DFT results

[PBEsol+DMFT at 600 K with a fixed double counting, paramagnetic] Co2HfIn [Fm-3m], double counting: fixed, bands: pbesol, kelvin: 600: paramagnet's gap by DMFT = 0.0 eV, mass enhancement by DMFT = 2.02, electronic heat capacity coefficient γ by DMFT, per formula unit = 32.2 mJ/(mol K²), paramagnet's largest lasting local moment along one axis by DMFT = 0.49 μB, largest instantaneous local moment along one axis by DMFT = 1.47 μB
[r2SCAN] lanthanum rhodium copper antimonide La₂Rh₄CuSb₃ [P4̄m2]: permittivity at 633 nm (ε1) = 1.4, permittivity at 633 nm (ε2) = 16
[r2SCAN] Ti2InN [R-3m]: quadrupole coupling size (In) = 451 MHz, highest NQR line (In) = 75.1 MHz, field gradient Vzz (N) = 0.09 ×10²¹ V/m², field gradient's asymmetry (N) = 0.00, quadrupole coupling size (N) = 0.044 MHz, highest NQR line (N) = 0.033 MHz
[r2SCAN] Cu-Ag-Zn compound Cu₂AgZn₄ [C2/m]: density of states within about 0.4 eV of the Fermi level = 0.233 states/eV per atom
[r²SCAN+rVV10] NbS2 [R-3m]: unscreened plasma energy of free electrons = 4.36 eV, least unscreened plasma energy over polarisations = 1.36 eV, lowest plasmon = 21.32 eV, plasmonic quality −ε1/ε2 at 633 nm = 0.12, sunlight absorbed by an opaque piece = 57 %
[r2SCAN] La-Ru-In compound La₆Ru₂In [C2/m]: unscreened plasma energy of free electrons = 2.96 eV, least unscreened plasma energy over polarisations = 2.79 eV, lowest plasmon = 11.06 eV, plasmonic quality −ε1/ε2 at 633 nm = 0.02, sunlight absorbed by an opaque piece = 40 %, daylight through a 10 nm film = 20 %
[LDA] TiAlH6 [R-3], on the lattice of CrAlH6: net magnetic moment = 0.11 μB/atom
[LDA] RbBaSrO₆Cl [R3m]: calculated band gap = 1.01 eV
[PBE0-1/3] double perovskite Ca₂MnWO₆, Mo substituting for W (Mo_W), sublattice concentration 1/4 (remark: not the ground state): calculated widest gap near the Fermi level = 3.885 eV, calculated gap between filled and empty levels = 3.885 eV, net spin moment of the cell = 20 μB, largest spin moment on one atom = 4.430 μB
[r2SCAN] Zr₄GeC₂Bi [P6̄m2]: states at the Fermi level = 0.45 per eV per atom
[r2SCAN] Hf-Sn compound Hf₅Sn₂ [Cmcm]: electrons per atom (filled shells, Hf 5d) = 3.1, band centre from the Fermi level (filled shells, Hf 5d) = -1.77 eV, electrons per atom (filled shells, Sn 5s) = 1.3, band centre from the Fermi level (filled shells, Sn 5s) = -8.18 eV, electrons per atom (filled shells, Sn 5p) = 3.1, band centre from the Fermi level (filled shells, Sn 5p) = -2.92 eV
[HSEsol] ordered In₀.₇₅Al₀.₂₅Sb [P4̄3m] (remark: without LO-TO splitting): highest zone-center phonon frequency = 302 cm-1